{"compound": "Sm(OH)2Cl", "space_group": "Pnma", "method": "r2SCAN", "electron Fröhlich coupling constant": 3.82, "electron-polaron binding energy Eb [meV]": 169, "electron polaron mass [m_0]": 2.4, "Frohlich coupling strength for holes": 5.19, "hole polaron stabilization energy [meV]": 236, "effective longitudinal optical phonon frequency [meV]": 42}
{"compound": "C6H4MoN6O8Zn2", "space_group": "I-42m", "method": "r2SCAN+rVV10 and r2SCAN", "electron Fröhlich coupling constant": 10.1, "Frohlich coupling strength for holes": 13.4, "effective longitudinal optical phonon frequency [meV]": 32}
{"compound": "bismuth gallium selenide BiGaSe3", "space_group": "Ama2", "method": "r2SCAN+rVV10 and r2SCAN", "electron Fröhlich coupling constant": 0.718, "electron-polaron binding energy Eb [meV]": 15, "electron polaron mass [m_0]": 0.26, "Frohlich coupling strength for holes": 1.52, "hole polaron stabilization energy [meV]": 32, "m_pol (holes) [m_0]": 1.3}
{"compound": "Mg(HSeO3)2·4H2O", "space_group": "C2/c", "method": "r2SCAN+rVV10 and r2SCAN", "electron Fröhlich coupling constant": 6.42, "effective longitudinal optical phonon frequency [meV]": 65}
{"compound": "Sr5Si2N6", "space_group": "C2/c", "method": "r2SCAN", "electron Fröhlich coupling constant": 1.88, "electron-polaron binding energy Eb [meV]": 84, "electron polaron mass [m_0]": 0.61, "Frohlich coupling strength for holes": 3.67, "hole polaron stabilization energy [meV]": 168, "effective longitudinal optical phonon frequency [meV]": 43}
{"compound": "Ga2AlAsSe3", "space_group": "Cm", "method": "r2SCAN+rVV10 and r2SCAN", "electron Fröhlich coupling constant": 0.327, "electron-polaron binding energy Eb [meV]": 9.5, "electron polaron mass [m_0]": 0.15, "Frohlich coupling strength for holes": 0.874, "hole polaron stabilization energy [meV]": 26, "m_pol (holes) [m_0]": 0.96}
{"compound": "zinc beryllium telluride ZnBeTe2", "space_group": "I-42d", "method": "r2SCAN+rVV10 and r2SCAN", "electron Fröhlich coupling constant": 0.382, "electron-polaron binding energy Eb [meV]": 13, "electron polaron mass [m_0]": 0.37, "Frohlich coupling strength for holes": 0.429, "hole polaron stabilization energy [meV]": 14, "m_pol (holes) [m_0]": 0.54}
{"compound": "bradleyite (Na3Mg(CO3)(PO4))", "method": "r2SCAN", "electron Fröhlich coupling constant": 3.47, "electron-polaron binding energy Eb [meV]": 206, "electron polaron mass [m_0]": 1.3, "effective longitudinal optical phonon frequency [meV]": 56}
{"compound": "cadmium beryllium selenide CdBeSe2", "space_group": "I-42d", "method": "r2SCAN", "electron Fröhlich coupling constant": 0.535, "electron-polaron binding energy Eb [meV]": 17, "electron polaron mass [m_0]": 0.20, "Frohlich coupling strength for holes": 0.904, "hole polaron stabilization energy [meV]": 30}
{"compound": "CsNH2SO3", "space_group": "P2_1/c", "method": "r2SCAN", "electron Fröhlich coupling constant": 4.24, "electron-polaron binding energy Eb [meV]": 122, "electron polaron mass [m_0]": 1.4, "Frohlich coupling strength for holes": 17.3, "effective longitudinal optical phonon frequency [meV]": 27}
{"compound": "perovskite SrHfS3", "method": "r2SCAN", "electron Fröhlich coupling constant": 1.48, "electron-polaron binding energy Eb [meV]": 54, "electron polaron mass [m_0]": 0.56, "Frohlich coupling strength for holes": 1.59, "hole polaron stabilization energy [meV]": 58, "m_pol (holes) [m_0]": 0.70}
{"compound": "hafnium niobium oxide HfNb3O6", "space_group": "R-3", "method": "r2SCAN", "electron Fröhlich coupling constant": 3.04, "Frohlich coupling strength for holes": 2.06, "hole polaron stabilization energy [meV]": 150, "m_pol (holes) [m_0]": 4.2, "effective longitudinal optical phonon frequency [meV]": 71}
{"compound": "KNdP4O12", "space_group": "P21", "method": "r2SCAN", "electron Fröhlich coupling constant": 3.00, "electron-polaron binding energy Eb [meV]": 178, "electron polaron mass [m_0]": 1.1, "Frohlich coupling strength for holes": 8.86, "effective longitudinal optical phonon frequency [meV]": 57}
{"compound": "strontium zirconium oxide Sr6ZrO8", "space_group": "Fm-3m", "method": "r2SCAN", "electron Fröhlich coupling constant": 2.50, "electron-polaron binding energy Eb [meV]": 159, "electron polaron mass [m_0]": 0.95, "effective longitudinal optical phonon frequency [meV]": 61}
{"compound": "TaI2Cl2", "space_group": "Immm", "method": "r2SCAN+rVV10 and r2SCAN", "electron Fröhlich coupling constant": 1.97, "electron-polaron binding energy Eb [meV]": 44, "electron polaron mass [m_0]": 2.9, "effective longitudinal optical phonon frequency [meV]": 21}
{"compound": "Zn2ScSbO6", "space_group": "R3", "method": "r2SCAN", "electron Fröhlich coupling constant": 1.56, "electron-polaron binding energy Eb [meV]": 107, "electron polaron mass [m_0]": 0.46, "Frohlich coupling strength for holes": 5.56, "effective longitudinal optical phonon frequency [meV]": 67}
{"compound": "Ga4SiO8", "space_group": "C2/m", "method": "r2SCAN", "electron Fröhlich coupling constant": 1.46, "electron-polaron binding energy Eb [meV]": 118, "electron polaron mass [m_0]": 0.42, "Frohlich coupling strength for holes": 6.41, "effective longitudinal optical phonon frequency [meV]": 80}
{"compound": "zincblende BeTe", "method": "r2SCAN", "electron Fröhlich coupling constant": 0.224, "electron-polaron binding energy Eb [meV]": 14, "electron polaron mass [m_0]": 0.39, "Frohlich coupling strength for holes": 0.236, "hole polaron stabilization energy [meV]": 15, "m_pol (holes) [m_0]": 0.46}
{"compound": "hexagonal K2GeF6", "space_group": "P6_3mc", "method": "r2SCAN", "electron Fröhlich coupling constant": 5.49, "electron-polaron binding energy Eb [meV]": 213, "electron polaron mass [m_0]": 3.4, "Frohlich coupling strength for holes": 19.0, "effective longitudinal optical phonon frequency [meV]": 36}
{"compound": "ordered AgCd0.5Zn1.5GaS4", "space_group": "P1", "method": "r2SCAN", "electron Fröhlich coupling constant": 0.496, "electron-polaron binding energy Eb [meV]": 19, "electron polaron mass [m_0]": 0.20, "Frohlich coupling strength for holes": 1.17, "hole polaron stabilization energy [meV]": 46, "effective longitudinal optical phonon frequency [meV]": 38}
{"compound": "Nb2FePdSn2 intermetallic", "space_group": "I-42d", "method": "r2SCAN", "electron Fröhlich coupling constant": 0.341, "electron-polaron binding energy Eb [meV]": 11, "electron polaron mass [m_0]": 1.1}
{"compound": "PS3F", "space_group": "Pc", "method": "r2SCAN+rVV10 and r2SCAN", "electron Fröhlich coupling constant": 1.16, "electron-polaron binding energy Eb [meV]": 51, "electron polaron mass [m_0]": 2.1, "Frohlich coupling strength for holes": 1.04, "hole polaron stabilization energy [meV]": 45, "m_pol (holes) [m_0]": 1.8}
{"compound": "zincblende CuCl", "space_group": "F-43m", "method": "r2SCAN", "electron Fröhlich coupling constant": 0.981, "electron-polaron binding energy Eb [meV]": 24, "electron polaron mass [m_0]": 0.33, "Frohlich coupling strength for holes": 2.41, "hole polaron stabilization energy [meV]": 60, "m_pol (holes) [m_0]": 2.9}
{"compound": "ordered Cd0.5Zn0.5Te", "space_group": "R3m", "method": "r2SCAN+rVV10 and r2SCAN", "electron Fröhlich coupling constant": 0.279, "electron-polaron binding energy Eb [meV]": 6.3, "electron polaron mass [m_0]": 0.11, "Frohlich coupling strength for holes": 0.587, "hole polaron stabilization energy [meV]": 13, "m_pol (holes) [m_0]": 0.49}